Computed values

Within AM05, TiCrN2 in P-6 is found to have a magnetic moment of 0.01 μB/formula unit. LiAs3O4Cl2 in No. 9 was studied in r2SCAN+rVV10, where its total spin moment per formula unit equals 0.00 μB. NiCu in No. 221 was studied in RPBE, where its total magnetic moment equals 0.18 μB per formula unit. Within r²SCAN, ZnFe2Se4 in No. 121 is found to have a net moment per formula unit of 0.00 μB. Within r²SCAN, BeFe5O8 in No. 216 (remark: another spin order may be lower) is found to have a magnetic moment of 14.0 μB/formula unit. La2InSn2 in No. 127 was studied in r²SCAN, where its total magnetic moment per formula unit equals 0.00 μB. Within r²SCAN, TiVCr2N4 in No. 25 (remark: doubtful; another spin order may be lower) is found to have a magnetic moment of 3.11 μB/formula unit. Within HSE, PbBiO2I in No. 74 is found to have a net moment per formula unit of 0.00 μB. TlThF5 in No. 12 was studied in r²SCAN, where its total magnetic moment equals 0.00 μB per formula unit. CoCrGe2O6(OH)2 in P1 was studied in r²SCAN, where its total spin moment equals 0.00 μB/formula unit. Within r²SCAN, CaFe3Mn4O12 in R-3 is found to have a total spin moment of 0.00 μB per formula unit. Within r2SCAN+rVV10, Th5SiSb3 in No. 8 is found to have a total spin moment of 0.00 μB per formula unit. Within r²SCAN, CdMnTe2 in No. 164 (remark: another spin order may be lower) is found to have a total spin moment of 4.98 μB per formula unit. SrCd(SeCN)4 in No. 2 was studied in r²SCAN, where its total spin moment equals 0.00 μB per formula unit. Within r²SCAN, NbGe2 in I4/mmm is found to have a total spin moment of 0.00 μB per formula unit. Within GGA-PBEsol, LaV3O9 in No. 33 is found to have a magnetic moment of 0.00 μB per formula unit.